Calculated properties

We ran SOGGA11 on In4AlPAs4 (Imm2) and found that its unit-cell volume is 540.9 Å³ and its number of atoms in the cell is 20.
We ran HSE06+D3 on NbS2IBr (P-1) and found that its unit-cell volume (10 atoms) is 269.3 Å³ and its volume per atom is 26.93 Å³.
We ran MACE-MPA-0 (machine-learned potential) on TlInS2-II (R-3m) and found that its unit-cell volume (hexagonal axes) is 297.6 Å³ and its number of formula units Z is 3.
When Be4Si11H21 (P-1) is calculated with DFT (r2SCAN), the unit-cell volume is 1182 Å³ and the number of atoms in the cell is 72.
When Sn2BiSbS5 (R3m) is calculated with r2SCAN+rVV10, the unit-cell volume (hexagonal axes, 27 atoms) is 695.8 Å³.
We ran DFT (r2SCAN) on MgNiCu (Cmcm) and found that its unit-cell volume is 166.9 Å³ and its number of formula units Z is 4.
We ran CHGNet 0.3.0 (machine-learned potential) on nickel(II) selenate (Cmcm) (remark: not the ground state) and found that its unit-cell volume (Z = 4) is 293.5 Å³.
We ran GFN1-xTB (tight binding) on elemental silicon (C2/m) and found that its unit-cell volume (16 atoms) is 365.7 Å³.
When Zr6FeTe2 (P-62m) is calculated with RPBE, the unit-cell volume is 195.1 Å³ and the number of formula units Z is 1.
We ran DFT-LDA on InI3O9 (P63) (remark: doubtful: it relaxed to a cell whose proportions differ from the given one's by over 8%) and found that its unit-cell volume (Z = 2) is 377.5 Å³.
When Ti2Ag (I4/mmm) is calculated with PET-OMat-S (machine-learned potential), the unit-cell volume (Z = 2) is 103.9 Å³.
When Cs2AuP (Cmcm) is calculated with DFT (PBEsol), the unit-cell volume is 532.0 Å³ and the number of formula units Z is 4.
We ran DFT (r2SCAN) on Mg3ZnSe4 (P-43m) and found that its unit-cell volume is 202.4 Å³, its number of formula units Z is 1 and its volume per atom is 25.30 Å³.
When SiGe (Imm2) is calculated with PET-MAD-S 1.6 (machine-learned potential), the unit-cell volume is 256.7 Å³, the number of atoms in the cell is 12 and the volume per atom is 21.39 Å³.
We ran DFT (r2SCAN) on Na4GeO3 (Cc) and found that its unit-cell volume is 483.5 Å³ and its number of atoms in the cell is 32.
We ran hybrid DFT (HSE06) on KRb2Ag3BiSb (R3m) and found that its unit-cell volume (hexagonal axes) is 840.4 Å³ and its number of formula units Z is 3.